Computed values

| compound | symmetry | theory | result |
|---|---|---|---|
| Fe5Ga2Al | I4/mmm | r2SCAN | states at the Fermi level per eV per atom of its element (Fe 3d) 0.68; states at the Fermi level per eV per atom of its element (Ga 4s) 0.035; states at the Fermi level per eV per atom of its element (Ga 4p) 0.19; states at the Fermi level per eV per atom of its element (Al 3p) 0.23 |
| Ag2MnV2Se6 | C2/m | r2SCAN | states at the Fermi level per eV per atom of its element (Ag 4d) 0.006; states at the Fermi level per eV per atom of its element (Mn 3d) 0.011; states at the Fermi level per eV per atom of its element (V 3d) 0.32; states at the Fermi level per eV per atom of its element (Se 4p) 0.057 |
| Ca3Ga8 | No. 71 | r2SCAN | states at the Fermi level per eV per atom of its element (Ca 3d) 0.33; states at the Fermi level per eV per atom of its element (Ga 4s) 0.030; states at the Fermi level per eV per atom of its element (Ga 4p) 0.27 |
| CsCoPuSe3 | No. 63 | r²SCAN+rVV10 | states at the Fermi level per eV per atom of its element (Co 3d) 0.15; states at the Fermi level per eV per atom of its element (Pu 6d) 0.033; states at the Fermi level per eV per atom of its element (Pu 5f) 0.52; states at the Fermi level per eV per atom of its element (Se 4p) 0.026 |
| Ba3CaAl8 | No. 160 | r2SCAN | states at the Fermi level per eV per atom of its element (Ba 5d) 0.49; states at the Fermi level per eV per atom of its element (Ca 3d) 0.40; states at the Fermi level per eV per atom of its element (Al 3p) 0.39 |
| CaMg4Ag2 | No. 65 | r2SCAN | states at the Fermi level per eV per atom of its element (Ca 3d) 0.60; states at the Fermi level per eV per atom of its element (Ag 4d) 0.031 |
| Ti2W4Al3C3 | No. 15 | r2SCAN | states at the Fermi level per eV per atom of its element (Ti 3d) 0.57; states at the Fermi level per eV per atom of its element (W 5d) 0.73; states at the Fermi level per eV per atom of its element (Al 3p) 0.10; states at the Fermi level per eV per atom of its element (C 2p) 0.079 |
| Y4In2CN | No. 164 | r2SCAN | states at the Fermi level per eV per atom of its element (Y 4d) 0.56; states at the Fermi level per eV per atom of its element (In 5s) 0.050; states at the Fermi level per eV per atom of its element (In 5p) 0.43; states at the Fermi level per eV per atom of its element (C 2p) 0.040; states at the Fermi level per eV per atom of its element (N 2p) 0.038 |
| Ca4Au9Al13 | P-6m2 | r2SCAN | states at the Fermi level per eV per atom of its element (Ca 3d) 0.36; states at the Fermi level per eV per atom of its element (Au 5d) 0.079; states at the Fermi level per eV per atom of its element (Al 3p) 0.36 |
| Ag6Al5 | No. 2 | r2SCAN | states at the Fermi level per eV per atom of its element (Ag 4d) 0.057; states at the Fermi level per eV per atom of its element (Al 3p) 0.28 |
| La4Ga2P | No. 12 | r2SCAN | states at the Fermi level per eV per atom of its element (La 5d) 0.85; states at the Fermi level per eV per atom of its element (La 4f) 0.083; states at the Fermi level per eV per atom of its element (Ga 4s) 0.013; states at the Fermi level per eV per atom of its element (Ga 4p) 0.60; states at the Fermi level per eV per atom of its element (P 3p) 0.085 |
| Zr5Si2Se2 | Cmce | r2SCAN | states at the Fermi level per eV per atom of its element (Zr 4d) 0.59; states at the Fermi level per eV per atom of its element (Si 3p) 0.083; states at the Fermi level per eV per atom of its element (Se 4p) 0.087 |
| AgV4S8 | No. 12 | r2SCAN | states at the Fermi level per eV per atom of its element (Ag 4d) 0.14; states at the Fermi level per eV per atom of its element (V 3d) 0.22; states at the Fermi level per eV per atom of its element (S 3p) 0.10 |
| Ba8Ag2Al | No. 8 | r2SCAN | states at the Fermi level per eV per atom of its element (Ba 5d) 0.88; states at the Fermi level per eV per atom of its element (Ag 4d) 0.022; states at the Fermi level per eV per atom of its element (Al 3p) 0.89 |
| Au6Ga2Al | No. 12 | r2SCAN | states at the Fermi level per eV per atom of its element (Au 5d) 0.095; states at the Fermi level per eV per atom of its element (Ga 4s) 0.14; states at the Fermi level per eV per atom of its element (Ga 4p) 0.34; states at the Fermi level per eV per atom of its element (Al 3p) 0.35 |
| Am5CmN6 | C2/m | r2SCAN | states at the Fermi level per eV per atom of its element (Am 6d) 0.18; states at the Fermi level per eV per atom of its element (Am 5f) 1.55; states at the Fermi level per eV per atom of its element (Cm 6d) 0.19; states at the Fermi level per eV per atom of its element (Cm 5f) 0.051; states at the Fermi level per eV per atom of its element (N 2p) 0.15 |